Calculated properties

| formula | symmetry | system | theory | volume [Å³/atom] |
|---|---|---|---|---|
| ordered In0.5Ga0.5As0.25Sb0.75 | Pm | - | r2SCAN meta-GGA | 30.3 |
| Ga2(SeO4)3 | R-3 | - | r2SCAN meta-GGA | 13.6 |
| Ti2GaC0.75N0.25 | P63/mmc | random solid solution | r2SCAN meta-GGA | 13.4 |
| CaY2TiO6 | Cmcm | - | r2SCAN meta-GGA | 13.2 |
| HgSnS | Cmcm | 2 GPa | r2SCAN+rVV10 | 24.7 |
| Ti2MnIr2CuAl2 | P-4m2 | - | r2SCAN meta-GGA | 13.6 |
| Pd7SnBi2As2 | I4/mmm | - | r2SCAN meta-GGA | 19.9 |
| Sc3Ag2Ga3 | Cmcm | - | r2SCAN meta-GGA | 19.0 |
| BaZr(AsO4)2 | C2/m | - | r2SCAN+rVV10 | 15.6 |
| CuAu2ZnAl | P21/m | - | r2SCAN meta-GGA | 15.2 |
| skutterudite CeRu4P12 | - | - | r2SCAN-L | 15.6 |
| GeSi4Se6 | F-43m | - | r2SCAN meta-GGA | 27.5 |